Calculated properties

GGA-PBEsol predicts that monoclinic Cu2HgGeS3Se (Cm, #8) has a volume of the conventional unit cell of 323.8 Å³ and a number of formula units Z of 2.

r²SCAN gives Hf2Ta4W6Si (R-3m) a volume of the conventional unit cell (hexagonal axes) of 680.9 Å³, a number of formula units Z of 3 and a volume per atom of 17.46 Å³.

MACE-MPA-0 (machine-learned potential) predicts that hexagonal LuCuO2 (P63/mmc, #194) has a volume of the conventional unit cell of 117.3 Å³ and a number of formula units Z of 2.

PET-OMat-S (machine-learned potential) predicts that cubic In3W (Fm-3m, #225) has a volume of the conventional unit cell of 349.2 Å³ and a number of atoms in the cell of 16.